r²SCAN predicts that Al₂AgBa₂ [#15] has a Ba-site V_zz of 11.6 ×10²¹ V/m², a quadrupole asymmetry parameter for barium of 0.88, an absolute value of the nuclear quadrupole coupling constant of barium of 66.2 MHz, a highest ν_NQR(Ba) of 37.1 MHz, an Ag-site V_zz of 8.65 ×10²¹ V/m² and a quadrupole asymmetry parameter for silver of 0.78.

r2SCAN+U predicts that Zr₂PuBa₃O₉ [#164] has a Zr-site V_zz of 0.92 ×10²¹ V/m², a quadrupole asymmetry parameter for zirconium of 0.00, an absolute value of the nuclear quadrupole coupling constant of zirconium of 3.91 MHz and a highest ν_NQR(Zr) of 1.17 MHz.

r²SCAN predicts that Zn₂Au₃Ba₃ [#63] has a Zn-site V_zz of 6.68 ×10²¹ V/m², a quadrupole asymmetry parameter for zinc of 0.10, an absolute value of the nuclear quadrupole coupling constant of zinc of 19.7 MHz and a highest ν_NQR(Zn) of 5.90 MHz.

r2SCAN+rVV10 predicts that Bi4MgTe7 [P-3m1] has a Mg-site V_zz of 0.135 ×10²¹ V/m², a quadrupole asymmetry parameter for magnesium of 0.00, an absolute value of the nuclear quadrupole coupling constant of magnesium of 0.651 MHz and a highest ν_NQR(Mg) of 0.195 MHz.

r2SCAN+U predicts that FeOF [#88] has a F-site V_zz of -8.13 ×10²¹ V/m² and a quadrupole asymmetry parameter for fluorine of 0.30.

r2SCAN+rVV10 predicts that GaKCs₂P₂ [#72] has a Cs-site V_zz of -10.3 ×10²¹ V/m², a quadrupole asymmetry parameter for cesium of 0.76, an absolute value of the nuclear quadrupole coupling constant of cesium of 0.851 MHz, a highest ν_NQR(Cs) of 0.171 MHz, a K-site V_zz of -4.21 ×10²¹ V/m² and a quadrupole asymmetry parameter for potassium of 0.50.

r²SCAN predicts that Ir₅Sc [#65] has a Sc-site V_zz of 0.35 ×10²¹ V/m², a quadrupole asymmetry parameter for scandium of 0.47, an absolute value of the nuclear quadrupole coupling constant of scandium of 1.89 MHz and a highest ν_NQR(Sc) of 0.395 MHz.

r²SCAN gives Al₅CuLa [#123] a La-site V_zz of 3.15 ×10²¹ V/m², a quadrupole asymmetry parameter for lanthanum of 0.00, an absolute value of the nuclear quadrupole coupling constant of lanthanum of 15.7 MHz, a highest ν_NQR(La) of 3.36 MHz, a Cu-site V_zz of -0.73 ×10²¹ V/m² and a quadrupole asymmetry parameter for copper of 0.00.

r²SCAN gives Cu₂Co [#63] a Co-site V_zz of 4.01 ×10²¹ V/m², a quadrupole asymmetry parameter for cobalt of 0.71, an absolute value of the nuclear quadrupole coupling constant of cobalt of 40.8 MHz and a highest ν_NQR(Co) of 8.27 MHz.

r²SCAN gives Hf3PtAu2Zn3 [P-62m] a Hf-site V_zz of -5.32 ×10²¹ V/m², an absolute value of the nuclear quadrupole coupling constant of hafnium of 433 MHz, a highest ν_NQR(Hf) of 89.7 MHz, a Zn-site V_zz of -0.88 ×10²¹ V/m² and a quadrupole asymmetry parameter for zinc of 0.15.

r²SCAN predicts that Ni₂₀Ta₃B₆ [#225] has a B-site V_zz of 0.28 ×10²¹ V/m², a quadrupole asymmetry parameter for boron of 0.00, an absolute value of the nuclear quadrupole coupling constant of boron of 0.274 MHz and a highest ν_NQR(B) of 0.137 MHz.

r²SCAN predicts that Zn₄HfSc [#47] has a Sc-site V_zz of -2.57 ×10²¹ V/m², a quadrupole asymmetry parameter for scandium of 0.02, an absolute value of the nuclear quadrupole coupling constant of scandium of 13.7 MHz, a highest ν_NQR(Sc) of 2.93 MHz, a Hf-site V_zz of -27.5 ×10²¹ V/m² and a quadrupole asymmetry parameter for hafnium of 0.01.

r²SCAN gives RuEuO₄ [#60] a Ru-site V_zz of 0.65 ×10²¹ V/m², a quadrupole asymmetry parameter for ruthenium of 0.19, an absolute value of the nuclear quadrupole coupling constant of ruthenium of 7.28 MHz and a highest ν_NQR(Ru) of 2.17 MHz.

r²SCAN predicts that Li2Au2GaGe [P-6m2] has a Li-site V_zz of 0.02 ×10²¹ V/m², a Ga-site V_zz of 9.94 ×10²¹ V/m², a quadrupole asymmetry parameter for gallium of 0.00, an absolute value of the nuclear quadrupole coupling constant of gallium of 41.1 MHz, a highest ν_NQR(Ga) of 20.5 MHz and a Ge-site V_zz of 11.6 ×10²¹ V/m².

r²SCAN predicts that IrCoMn₄Si₂ [#115] has a Co-site V_zz of 2.04 ×10²¹ V/m², a quadrupole asymmetry parameter for cobalt of 0.00, an absolute value of the nuclear quadrupole coupling constant of cobalt of 20.7 MHz, a highest ν_NQR(Co) of 4.43 MHz, a Si-site V_zz of 0.47 ×10²¹ V/m² and a quadrupole asymmetry parameter for silicon of 0.80.

r2SCAN+rVV10 predicts that Ti₅CsTe₈ [#12] has a Cs-site V_zz of 7.33 ×10²¹ V/m², a quadrupole asymmetry parameter for cesium of 0.47, an absolute value of the nuclear quadrupole coupling constant of cesium of 0.608 MHz and a highest ν_NQR(Cs) of 0.127 MHz.

r²SCAN gives ScAg2Zn [I-4m2] a Sc-site V_zz of 2.26 ×10²¹ V/m², a quadrupole asymmetry parameter for scandium of 0.00, an absolute value of the nuclear quadrupole coupling constant of scandium of 12.0 MHz, a highest ν_NQR(Sc) of 2.58 MHz, a Zn-site V_zz of -1.85 ×10²¹ V/m² and a quadrupole asymmetry parameter for zinc of 0.00.

r²SCAN gives Ba2Co4Ge3As [Amm2] a Co-site V_zz of 1.69 ×10²¹ V/m², a quadrupole asymmetry parameter for cobalt of 0.62, an absolute value of the nuclear quadrupole coupling constant of cobalt of 17.2 MHz, a highest ν_NQR(Co) of 3.54 MHz, an As-site V_zz of 3.66 ×10²¹ V/m² and a quadrupole asymmetry parameter for arsenic of 0.04.

r2SCAN+rVV10 predicts that C9H11Br2NO5 [P-1] has a N-site V_zz of -2.46 ×10²¹ V/m², a quadrupole asymmetry parameter for nitrogen of 0.09, an absolute value of the nuclear quadrupole coupling constant of nitrogen of 1.21 MHz and a highest ν_NQR(N) of 0.939 MHz.

r²SCAN predicts that Pd₆CoMg [#123] has a Mg-site V_zz of 0.14 ×10²¹ V/m², a quadrupole asymmetry parameter for magnesium of 0.00, an absolute value of the nuclear quadrupole coupling constant of magnesium of 0.662 MHz, a highest ν_NQR(Mg) of 0.199 MHz, a Co-site V_zz of -2.74 ×10²¹ V/m² and a quadrupole asymmetry parameter for cobalt of 0.00.

r2SCAN+U predicts that IrNi₂ZnO₆ [#146] has a Zn-site V_zz of 4.65 ×10²¹ V/m², a quadrupole asymmetry parameter for zinc of 0.00, an absolute value of the nuclear quadrupole coupling constant of zinc of 13.7 MHz and a highest ν_NQR(Zn) of 4.11 MHz.

r²SCAN gives SnPbLi₄O₆ [#5] a Pb-site V_zz of 8.28 ×10²¹ V/m², a quadrupole asymmetry parameter for lead of 0.30, a Sn-site V_zz of 1.62 ×10²¹ V/m² and a quadrupole asymmetry parameter for tin of 0.88.

r²SCAN predicts that Ir₂RhFe₂Y₂B₄ [#69] has an Y-site V_zz of -8.27 ×10²¹ V/m², a quadrupole asymmetry parameter for yttrium of 0.41, a Rh-site V_zz of 5.70 ×10²¹ V/m² and a quadrupole asymmetry parameter for rhodium of 0.93.

r²SCAN gives monoclinic CdO₂H₂ a Cd-site V_zz of -2.72 ×10²¹ V/m² and a quadrupole asymmetry parameter for cadmium of 0.23.

r²SCAN predicts that RuFeLa [#74] has a Ru-site V_zz of -9.01 ×10²¹ V/m², a quadrupole asymmetry parameter for ruthenium of 0.55, an absolute value of the nuclear quadrupole coupling constant of ruthenium of 100 MHz and a highest ν_NQR(Ru) of 28.6 MHz.

r²SCAN gives RbZn₂HP₂O₈ [#2] a Rb-site V_zz of -3.78 ×10²¹ V/m², a quadrupole asymmetry parameter for rubidium of 0.98, an absolute value of the nuclear quadrupole coupling constant of rubidium of 12.2 MHz, a highest ν_NQR(Rb) of 7.01 MHz, a H-site V_zz of 2.67 ×10²¹ V/m² and a quadrupole asymmetry parameter for hydrogen of 0.12.

r²SCAN gives ZrCuSrS₃ [#63] a Sr-site V_zz of 1.82 ×10²¹ V/m², a quadrupole asymmetry parameter for strontium of 0.55, an absolute value of the nuclear quadrupole coupling constant of strontium of 13.4 MHz, a highest ν_NQR(Sr) of 2.18 MHz, a Cu-site V_zz of -0.78 ×10²¹ V/m² and a quadrupole asymmetry parameter for copper of 0.34.

r²SCAN gives PdY₄SeS₂ [#10] a Se-site V_zz of 3.15 ×10²¹ V/m² and a quadrupole asymmetry parameter for selenium of 0.45.

r2SCAN+rVV10 predicts that GaCuGeTe₄ [#82] has a Cu-site V_zz of 0.69 ×10²¹ V/m², a quadrupole asymmetry parameter for copper of 0.00, an absolute value of the nuclear quadrupole coupling constant of copper of 3.67 MHz, a highest ν_NQR(Cu) of 1.84 MHz, a Ga-site V_zz of 0.46 ×10²¹ V/m² and a quadrupole asymmetry parameter for gallium of 0.00.

r²SCAN gives GaMg₄ [#74] a Ga-site V_zz of 2.01 ×10²¹ V/m², a quadrupole asymmetry parameter for gallium of 0.23, an absolute value of the nuclear quadrupole coupling constant of gallium of 8.29 MHz and a highest ν_NQR(Ga) of 4.18 MHz.

r2SCAN+U gives FeGeB₂O₆ [#2] a Fe-site V_zz of 19.5 ×10²¹ V/m², a quadrupole asymmetry parameter for iron of 0.02, a Ge-site V_zz of -0.87 ×10²¹ V/m², a quadrupole asymmetry parameter for germanium of 0.58, an absolute value of the nuclear quadrupole coupling constant of germanium of 4.10 MHz and a highest ν_NQR(Ge) of 0.665 MHz.

r2SCAN+rVV10 predicts that TaTlRb₂S₄ [#82] has a Tl-site V_zz of 26.1 ×10²¹ V/m², a quadrupole asymmetry parameter for thallium of 0.00, a Ta-site V_zz of 5.96 ×10²¹ V/m², a quadrupole asymmetry parameter for tantalum of 0.00, an absolute value of the nuclear quadrupole coupling constant of tantalum of 457 MHz and a highest ν_NQR(Ta) of 97.8 MHz.